* rhombohedral Mn2Be12C7 in R-3: r2SCAN meta-GGA magnetic moment 0.00 μB per formula unit